Computed values

F6 Hg2 K1 [C2/m] was studied in r²SCAN+rVV10, where its energy above hull equals 83 meV/atom, its cohesive energy equals 2.64 eV/atom, its states at Fermi level equals 0.29 per eV per atom, its unenhanced Sommerfeld coefficient equals 6.21 mJ/(mol K²), its density equals 5.44 g/cm³ and its formation energy with spin-orbit coupling equals -1.785 eV/atom.
Within r2SCAN, Ga1 S8 Ti5 [C2/m] is found to have an energy above hull of 78 meV/atom, a cohesive energy of 5.01 eV/atom, a states at Fermi level of 0.42 per eV per atom, an unenhanced Sommerfeld coefficient of 14.0 mJ/(mol K²) and a density of 3.61 g/cm³.
PtIr2 [P-3m1] was studied in r2SCAN, where its lowest optical phonon at the zone centre (negative if imaginary) equals 74.36 cm⁻¹, its mean linear thermal expansion coefficient at 300 K equals 7.223 10⁻⁶/K, its thermal expansion coefficient across the c axis at 300 K equals 7.270 10⁻⁶/K, its thermal expansion coefficient along the c axis at 300 K equals 7.129 10⁻⁶/K, its mean Grüneisen parameter at 300 K equals 2.592 and its heat capacity at constant pressure at 300 K equals 75.72 J/(mol K).
Rh3 Zn2 [R-3m] was studied in PBEsol+DMFT, where its electronic heat capacity coefficient γ equals 15.540 mJ/(mol K²).
olivine Er2ZnS4 was studied in r2SCAN, where its isochoric heat capacity (50 K) equals 48.3 J/(mol K), its isochoric heat capacity (100 K) equals 100.1 J/(mol K), its isochoric heat capacity (200 K) equals 147.0 J/(mol K), its isochoric heat capacity (298 K) equals 161.0 J/(mol K), its isochoric heat capacity (600 K) equals 170.8 J/(mol K) and its isochoric heat capacity (1000 K) equals 173.6 J/(mol K).
BiSnSe [Cm] was studied in r²SCAN+rVV10, where its energy above hull equals 66 meV/atom, its cohesive energy equals 3.16 eV/atom, its states at Fermi level equals 0.016 per eV per atom, its unenhanced Sommerfeld coefficient equals 0.12 mJ/(mol K²), its density equals 7.44 g/cm³ and its formation energy with spin-orbit coupling equals -0.247 eV/atom.
an Al5 Ti1(010) slab [C2/m] (film thickness 12.8 Å) was studied in PBEsol+DMFT, where its electronic heat capacity coefficient γ equals 8.658 mJ/(mol K²).
Within PBEsol+DMFT, Ta2WMo8 [C2/m] is found to have an electronic heat capacity coefficient γ of 14.29 mJ/(mol K²).